Sr₃CuTa₂O₉ in No. 12 / r2SCAN+U / E above hull 4 meV/atom / ρ 7.12 g/cm3 / ΔHf (incl. SOC) -3.052 eV per atom
Ho₄Te₃S₄ in No. 12 / r2SCAN+rVV10 (remark: 4f levels left out) / E above hull 0.0 meV/atom / ρ 6.58 g/cm3 / ΔHf (incl. SOC) -1.981 eV per atom